Computed values

Mg2VSbO6 (R3) was studied in r²SCAN, where its C_V at 50 K equals 11 J/(mol K), its C_V at 100 K equals 53 J/(mol K), its C_V at 200 K equals 137 J/(mol K), its C_V at 298 K equals 184 J/(mol K), its C_V at 600 K equals 229 J/(mol K) and its C_V at 1000 K equals 242 J/(mol K).
KCuZrS3 (Cmcm) was studied in r²SCAN, where its C_V at 50 K equals 40.2 J/(mol K), its C_V at 100 K equals 86.4 J/(mol K), its C_V at 200 K equals 126.0 J/(mol K), its C_V at 298 K equals 138.0 J/(mol K), its C_V at 600 K equals 146.4 J/(mol K) and its C_V at 1000 K equals 148.8 J/(mol K).